Calculated properties

PtFe (space group Imma, orthorhombic) by r²SCAN -> magnetisation μ0M in r2SCAN 1.48 T, self-consistent anisotropy field in r2SCAN 16.1 T, self-consistent bound on the energy product in r2SCAN 436 kJ/m³, self-consistent magnetic hardness κ in r2SCAN 2.33